First-principles data

Q: What does r²SCAN give for Y3Rh5Si2 (P4/mbm)?
A: The energy above hull is 17 meV/atom, the cohesive energy is 5.93 eV/atom, the states at Fermi level is 0.27 per eV per atom, the unenhanced Sommerfeld coefficient is 6.5 mJ/(mol K²) and the density is 7.98 g/cm³.

Task: estimate the r²SCAN result for NbMnGa (Imma).
Answer: energy above hull 15 meV/atom, cohesive energy 4.48 eV/atom, states at Fermi level 0.34 per eV per atom, unenhanced Sommerfeld coefficient 2.43 mJ/(mol K²) and density 7.95 g/cm³

Task: estimate the r²SCAN result for Ti3Ir2Zn3 (P-62m).
Answer: energy above hull 51 meV/atom, cohesive energy 4.65 eV/atom, states at Fermi level 0.56 per eV per atom, unenhanced Sommerfeld coefficient 10.56 mJ/(mol K²), density 9.61 g/cm³ and formation energy with spin-orbit coupling -0.561 eV/atom

Q: What does r²SCAN give for Pd6CuAg (P4/mmm)?
A: The energy above hull is 7 meV/atom, the cohesive energy is 3.96 eV/atom, the states at Fermi level is 1.09 per eV per atom, the unenhanced Sommerfeld coefficient is 20.56 mJ/(mol K²) and the density is 11.37 g/cm³.

Q: What does r²SCAN give for PdAu6Zn8 (R-3)?
A: The energy above hull is 79 meV/atom, the cohesive energy is 2.62 eV/atom, the states at Fermi level is 0.31 per eV per atom, the unenhanced Sommerfeld coefficient is 10.9 mJ/(mol K²), the density is 11.57 g/cm³ and the formation energy with spin-orbit coupling is -0.210 eV/atom.

Task: estimate the r2SCAN+U+rVV10 result for CuMnO2F2 (Cmmm).
Answer: energy above hull 111 meV/atom, states at Fermi level 0.29 per eV per atom, unenhanced Sommerfeld coefficient 4.08 mJ/(mol K²) and density 4.69 g/cm³

Q: What does r²SCAN give for TaNb2In (P4/mmm)?
A: The energy above hull is 4 meV/atom, the cohesive energy is 5.87 eV/atom, the states at Fermi level is 0.52 per eV per atom, the unenhanced Sommerfeld coefficient is 4.88 mJ/(mol K²), the density is 10.63 g/cm³ and the formation energy with spin-orbit coupling is -0.072 eV/atom.

Q: What does r²SCAN give for PtAuGe3 (C2/m)?
A: The energy above hull is 68 meV/atom, the cohesive energy is 4.28 eV/atom, the states at Fermi level is 0.35 per eV per atom, the unenhanced Sommerfeld coefficient is 4.15 mJ/(mol K²), the density is 10.57 g/cm³ and the formation energy with spin-orbit coupling is -0.139 eV/atom.

Task: estimate the r2SCAN+rVV10 result for Y8PtSb3Te4 (R-3m).
Answer: energy above hull 37 meV/atom, cohesive energy 5.19 eV/atom, states at Fermi level 0.36 per eV per atom, unenhanced Sommerfeld coefficient 13.6 mJ/(mol K²), density 6.38 g/cm³ and formation energy with spin-orbit coupling -1.484 eV/atom

Task: estimate the r²SCAN result for Hf5TaC4 (C2/m).
Answer: energy above hull 102 meV/atom, cohesive energy 7.84 eV/atom, states at Fermi level 0.50 per eV per atom, unenhanced Sommerfeld coefficient 11.9 mJ/(mol K²), density 12.9 g/cm³ and formation energy with spin-orbit coupling -0.819 eV/atom

Q: What does r²SCAN give for NiCuBi2 (P-3m1)?
A: The energy above hull is 59 meV/atom, the cohesive energy is 3.22 eV/atom, the states at Fermi level is 0.39 per eV per atom, the unenhanced Sommerfeld coefficient is 3.64 mJ/(mol K²), the density is 11.05 g/cm³ and the formation energy with spin-orbit coupling is 0.107 eV/atom.

Q: What does r²SCAN give for Zr13Ru2 (P-1)?
A: The energy above hull is 91 meV/atom, the cohesive energy is 5.87 eV/atom, the states at Fermi level is 1.01 per eV per atom, the unenhanced Sommerfeld coefficient is 35.9 mJ/(mol K²) and the density is 6.95 g/cm³.

Q: What does r2SCAN+rVV10 give for BiThTe (P4/nmm)?
A: The energy above hull is 0.0 meV/atom, the cohesive energy is 4.89 eV/atom, the states at Fermi level is 0.48 per eV per atom, the unenhanced Sommerfeld coefficient is 3.39 mJ/(mol K²), the density is 10.13 g/cm³ and the formation energy with spin-orbit coupling is -1.074 eV/atom.

Q: What does r²SCAN give for Cs3MnH6 (Fm-3m)?
A: The energy above hull is 49 meV/atom, the cohesive energy is 2.12 eV/atom, the states at Fermi level is 0.22 per eV per atom, the unenhanced Sommerfeld coefficient is 5.2 mJ/(mol K²) and the density is 3.81 g/cm³.

Q: What does r²SCAN give for LaSc2In3 (P4/mmm)?
A: The energy above hull is 36 meV/atom, the cohesive energy is 3.75 eV/atom, the states at Fermi level is 0.61 per eV per atom, the unenhanced Sommerfeld coefficient is 8.58 mJ/(mol K²) and the density is 6.35 g/cm³.

Q: What does r²SCAN give for Zr3NiBi (P21/m)?
A: The energy above hull is 54 meV/atom, the cohesive energy is 5.21 eV/atom, the states at Fermi level is 0.60 per eV per atom, the unenhanced Sommerfeld coefficient is 7.10 mJ/(mol K²), the density is 8.44 g/cm³ and the formation energy with spin-orbit coupling is -0.388 eV/atom.

Q: What does r²SCAN give for CuAg9 (Pmmm)?
A: The energy above hull is 40 meV/atom, the cohesive energy is 2.93 eV/atom, the states at Fermi level is 0.27 per eV per atom, the unenhanced Sommerfeld coefficient is 6.2 mJ/(mol K²) and the density is 10.26 g/cm³.

Task: estimate the r²SCAN result for YSc3 (Pmmn).
Answer: energy above hull 26 meV/atom, cohesive energy 4.03 eV/atom, states at Fermi level 0.86 per eV per atom, unenhanced Sommerfeld coefficient 8.16 mJ/(mol K²) and density 3.43 g/cm³

Task: estimate the r²SCAN result for NbFeRuZn (I-4m2).
Answer: energy above hull 122 meV/atom, cohesive energy 4.83 eV/atom, states at Fermi level 0.66 per eV per atom, unenhanced Sommerfeld coefficient 6.24 mJ/(mol K²) and density 9.22 g/cm³

Q: What does r²SCAN give for Ca2PdAg (P21/m)?
A: The energy above hull is 0.0 meV/atom, the cohesive energy is 3.29 eV/atom, the states at Fermi level is 0.41 per eV per atom, the unenhanced Sommerfeld coefficient is 3.88 mJ/(mol K²) and the density is 4.91 g/cm³.

Q: What does r²SCAN give for Hf2IrB2 (P4/mbm)?
A: The energy above hull is 74 meV/atom, the cohesive energy is 7.43 eV/atom, the states at Fermi level is 0.34 per eV per atom, the unenhanced Sommerfeld coefficient is 4.05 mJ/(mol K²), the density is 14.77 g/cm³ and the formation energy with spin-orbit coupling is -0.996 eV/atom.

Task: estimate the r²SCAN result for Y2Mg2Pd3 (C2/m).
Answer: energy above hull 51 meV/atom, cohesive energy 4.14 eV/atom, states at Fermi level 0.59 per eV per atom, unenhanced Sommerfeld coefficient 9.73 mJ/(mol K²) and density 6.20 g/cm³

Q: What does r²SCAN give for HfTiC (Pmmn)?
A: The energy above hull is 63 meV/atom, the cohesive energy is 6.92 eV/atom, the states at Fermi level is 0.55 per eV per atom, the unenhanced Sommerfeld coefficient is 3.93 mJ/(mol K²), the density is 8.90 g/cm³ and the formation energy with spin-orbit coupling is -0.706 eV/atom.

Task: estimate the r²SCAN result for La12YAl3 (P4/mmm).
Answer: energy above hull 50 meV/atom, cohesive energy 4.02 eV/atom, states at Fermi level 1.23 per eV per atom, unenhanced Sommerfeld coefficient 46.4 mJ/(mol K²) and density 5.90 g/cm³

Q: What does r²SCAN give for SrInSn4 (Immm)?
A: The energy above hull is 46 meV/atom, the cohesive energy is 3.14 eV/atom, the states at Fermi level is 0.38 per eV per atom, the unenhanced Sommerfeld coefficient is 5.34 mJ/(mol K²), the density is 6.36 g/cm³ and the formation energy with spin-orbit coupling is -0.271 eV/atom.

Task: estimate the r2SCAN+rVV10 result for Bi2CuSnSe5 (Cmc21).
Answer: energy above hull 62 meV/atom, cohesive energy 3.26 eV/atom, states at Fermi level 0.28 per eV per atom, unenhanced Sommerfeld coefficient 5.94 mJ/(mol K²), density 7.13 g/cm³ and formation energy with spin-orbit coupling -0.304 eV/atom

Q: What does r²SCAN give for Zr6CrSn2 (P-62m)?
A: The energy above hull is 48 meV/atom, the cohesive energy is 5.23 eV/atom, the states at Fermi level is 0.70 per eV per atom, the unenhanced Sommerfeld coefficient is 14.85 mJ/(mol K²), the density is 6.96 g/cm³ and the formation energy with spin-orbit coupling is -0.329 eV/atom.

Q: What does r2SCAN+U give for CuV6O15 (P-1)?
A: The energy above hull is 18 meV/atom, the states at Fermi level is 0.21 per eV per atom, the unenhanced Sommerfeld coefficient is 11.0 mJ/(mol K²) and the density is 3.86 g/cm³.

Task: estimate the r²SCAN result for YNi2Cu10 (Fmmm).
Answer: energy above hull 27 meV/atom, cohesive energy 4.11 eV/atom, states at Fermi level 0.47 per eV per atom, unenhanced Sommerfeld coefficient 14.4 mJ/(mol K²) and density 8.48 g/cm³

Task: estimate the r2SCAN+rVV10 result for Ba3Te (R-3m).
Answer: energy above hull 85 meV/atom, cohesive energy 3.27 eV/atom, states at Fermi level 0.89 per eV per atom, unenhanced Sommerfeld coefficient 8.36 mJ/(mol K²), density 3.84 g/cm³ and formation energy with spin-orbit coupling -0.969 eV/atom

Task: estimate the r²SCAN result for AgNi2Te3 (P-3m1).
Answer: energy above hull 71 meV/atom, cohesive energy 3.28 eV/atom, states at Fermi level 0.22 per eV per atom, unenhanced Sommerfeld coefficient 3.12 mJ/(mol K²), density 7.60 g/cm³ and formation energy with spin-orbit coupling -0.111 eV/atom

Q: What does r²SCAN give for FePd8Pt2 (C2/m)?
A: The energy above hull is 18 meV/atom, the cohesive energy is 4.53 eV/atom, the states at Fermi level is 0.98 per eV per atom, the unenhanced Sommerfeld coefficient is 25.4 mJ/(mol K²), the density is 13.24 g/cm³ and the formation energy with spin-orbit coupling is -0.093 eV/atom.